Simulation summary

According to r2SCAN, V2Ru3Pd3 [No. 47] has an imaginary part of the interband dielectric function at 3 eV of 22 and an imaginary part of the interband dielectric function at 5 eV of 6.4.
According to r2SCAN, NbPd8Cu2 [No. 12] has an imaginary part of the interband dielectric function at 0.5 eV of 84, an imaginary part of the interband dielectric function at 0.75 eV of 71, an imaginary part of the interband dielectric function at 1 eV of 64, an imaginary part of the interband dielectric function at 1.25 eV of 58, an imaginary part of the interband dielectric function at 1.5 eV of 47 and an imaginary part of the interband dielectric function at 2 eV of 30.
At the r2SCAN level, Ta3Fe2 [No. 123] shows an imaginary part of the interband dielectric function at 0.5 eV of 73, an imaginary part of the interband dielectric function at 0.75 eV of 60, an imaginary part of the interband dielectric function at 1 eV of 44, an imaginary part of the interband dielectric function at 1.25 eV of 33, an imaginary part of the interband dielectric function at 1.5 eV of 29 and an imaginary part of the interband dielectric function at 2 eV of 22.
According to r2SCAN, LaNiAs [No. 194] has an imaginary part of the interband dielectric function at 0.5 eV of 4.9, an imaginary part of the interband dielectric function at 0.75 eV of 8.5, an imaginary part of the interband dielectric function at 1 eV of 28, an imaginary part of the interband dielectric function at 1.25 eV of 19, an imaginary part of the interband dielectric function at 1.5 eV of 16 and an imaginary part of the interband dielectric function at 2 eV of 17.
According to r2SCAN, Y2FeB6 [Pbam] has an imaginary part of the interband dielectric function at 3 eV of 15 and an imaginary part of the interband dielectric function at 5 eV of 8.3.
According to r2SCAN, Y4Ag2In5 [No. 10] has an imaginary part of the interband dielectric function at 0.5 eV of 66, an imaginary part of the interband dielectric function at 0.75 eV of 47, an imaginary part of the interband dielectric function at 1 eV of 31, an imaginary part of the interband dielectric function at 1.25 eV of 20, an imaginary part of the interband dielectric function at 1.5 eV of 17 and an imaginary part of the interband dielectric function at 2 eV of 15.
At the r²SCAN+rVV10 level, Hg2SnS [P21/m] shows an imaginary part of the interband dielectric function at 3 eV of 16 and an imaginary part of the interband dielectric function at 5 eV of 5.5.
According to r2SCAN, YPd2Sn2 [No. 139] has an imaginary part of the interband dielectric function at 3 eV of 10 and an imaginary part of the interband dielectric function at 5 eV of 7.6.
At the r2SCAN level, Y2Pd2In [No. 127] shows an imaginary part of the interband dielectric function at 3 eV of 11 and an imaginary part of the interband dielectric function at 5 eV of 5.3.
At the r2SCAN level, Ba2Pd6GaBi [No. 12] shows an imaginary part of the interband dielectric function at 3 eV of 8.7 and an imaginary part of the interband dielectric function at 5 eV of 4.5.
According to r2SCAN, BaSrIr2N2 [No. 115] has an imaginary part of the interband dielectric function at 0.5 eV of 17, an imaginary part of the interband dielectric function at 0.75 eV of 9.7, an imaginary part of the interband dielectric function at 1 eV of 7.8, an imaginary part of the interband dielectric function at 1.25 eV of 10, an imaginary part of the interband dielectric function at 1.5 eV of 10 and an imaginary part of the interband dielectric function at 2 eV of 4.0.
At the r2SCAN level, Y6PN2S2 [No. 12] shows an imaginary part of the interband dielectric function at 0.5 eV of 35, an imaginary part of the interband dielectric function at 0.75 eV of 18, an imaginary part of the interband dielectric function at 1 eV of 13, an imaginary part of the interband dielectric function at 1.25 eV of 13, an imaginary part of the interband dielectric function at 1.5 eV of 13 and an imaginary part of the interband dielectric function at 2 eV of 7.0.
According to r2SCAN, CaIn4Sn [Cmcm] has an imaginary part of the interband dielectric function at 0.5 eV of 158, an imaginary part of the interband dielectric function at 0.75 eV of 116, an imaginary part of the interband dielectric function at 1 eV of 79, an imaginary part of the interband dielectric function at 1.25 eV of 53, an imaginary part of the interband dielectric function at 1.5 eV of 33 and an imaginary part of the interband dielectric function at 2 eV of 17.
At the r2SCAN level, Ca2AgSn [No. 123] shows an imaginary part of the interband dielectric function at 3 eV of 8.5 and an imaginary part of the interband dielectric function at 5 eV of 3.8.
At the r2SCAN level, TaPd5Al4 [P4/mmm] shows an imaginary part of the interband dielectric function at 3 eV of 7.5 and an imaginary part of the interband dielectric function at 5 eV of 7.1.
According to r2SCAN, Co2FeGa [No. 123] has an imaginary part of the interband dielectric function at 3 eV of 17 and an imaginary part of the interband dielectric function at 5 eV of 7.5.
At the r2SCAN level, Y5Zn4Al [No. 123] shows an imaginary part of the interband dielectric function at 3 eV of 14 and an imaginary part of the interband dielectric function at 5 eV of 4.6.
At the r2SCAN level, TaNbVRu [No. 216] shows an imaginary part of the interband dielectric function at 3 eV of 22 and an imaginary part of the interband dielectric function at 5 eV of 16.
At the r2SCAN level, Pt5Ge2 [No. 15] shows an imaginary part of the interband dielectric function at 3 eV of 13 and an imaginary part of the interband dielectric function at 5 eV of 8.4.
According to r2SCAN, Zr5Sn3Se [No. 193] has an imaginary part of the interband dielectric function at 3 eV of 15 and an imaginary part of the interband dielectric function at 5 eV of 10.
At the r2SCAN level, Hf5Ru4Al [No. 123] shows an imaginary part of the interband dielectric function at 3 eV of 18 and an imaginary part of the interband dielectric function at 5 eV of 13.
At the r2SCAN level, SrIrGa3Al [Pmma] shows an imaginary part of the interband dielectric function at 3 eV of 16 and an imaginary part of the interband dielectric function at 5 eV of 8.5.
At the r2SCAN level, Mg3Pd4Bi [No. 166] shows an imaginary part of the interband dielectric function at 0.5 eV of 73, an imaginary part of the interband dielectric function at 0.75 eV of 46, an imaginary part of the interband dielectric function at 1 eV of 37, an imaginary part of the interband dielectric function at 1.25 eV of 27, an imaginary part of the interband dielectric function at 1.5 eV of 22 and an imaginary part of the interband dielectric function at 2 eV of 10.
According to r2SCAN, YZrP2 [No. 166] has an imaginary part of the interband dielectric function at 0.5 eV of 10, an imaginary part of the interband dielectric function at 0.75 eV of 6.7, an imaginary part of the interband dielectric function at 1 eV of 6.6, an imaginary part of the interband dielectric function at 1.25 eV of 5.4, an imaginary part of the interband dielectric function at 1.5 eV of 5.6 and an imaginary part of the interband dielectric function at 2 eV of 7.2.
At the r2SCAN level, Y3NbN4 [No. 65] shows an imaginary part of the interband dielectric function at 3 eV of 3.9 and an imaginary part of the interband dielectric function at 5 eV of 4.5.
At the r2SCAN level, MgCu4Sb [No. 216] shows an imaginary part of the interband dielectric function at 3 eV of 14 and an imaginary part of the interband dielectric function at 5 eV of 7.1.
At the r2SCAN level, LiYPt2Ge2 [No. 164] shows an imaginary part of the interband dielectric function at 3 eV of 8.2 and an imaginary part of the interband dielectric function at 5 eV of 8.1.
At the r2SCAN level, LaAu4Al8Si [No. 99] shows an imaginary part of the interband dielectric function at 0.5 eV of 101, an imaginary part of the interband dielectric function at 0.75 eV of 58, an imaginary part of the interband dielectric function at 1 eV of 32, an imaginary part of the interband dielectric function at 1.25 eV of 20, an imaginary part of the interband dielectric function at 1.5 eV of 15 and an imaginary part of the interband dielectric function at 2 eV of 12.
According to r2SCAN, Mo2Ru5GaB2 [No. 127] has an imaginary part of the interband dielectric function at 0.5 eV of 49, an imaginary part of the interband dielectric function at 0.75 eV of 27, an imaginary part of the interband dielectric function at 1 eV of 30, an imaginary part of the interband dielectric function at 1.25 eV of 40, an imaginary part of the interband dielectric function at 1.5 eV of 43 and an imaginary part of the interband dielectric function at 2 eV of 31.
At the r2SCAN level, La6RuAu5 [No. 71] shows an imaginary part of the interband dielectric function at 0.5 eV of 80, an imaginary part of the interband dielectric function at 0.75 eV of 34, an imaginary part of the interband dielectric function at 1 eV of 21, an imaginary part of the interband dielectric function at 1.25 eV of 15, an imaginary part of the interband dielectric function at 1.5 eV of 16 and an imaginary part of the interband dielectric function at 2 eV of 22.
At the r2SCAN level, CaHfNi4Si4 [No. 123] shows an imaginary part of the interband dielectric function at 0.5 eV of 74, an imaginary part of the interband dielectric function at 0.75 eV of 43, an imaginary part of the interband dielectric function at 1 eV of 28, an imaginary part of the interband dielectric function at 1.25 eV of 22, an imaginary part of the interband dielectric function at 1.5 eV of 15 and an imaginary part of the interband dielectric function at 2 eV of 9.9.
At the r2SCAN level, TiTa2Si2 [No. 127] shows an imaginary part of the interband dielectric function at 3 eV of 15 and an imaginary part of the interband dielectric function at 5 eV of 12.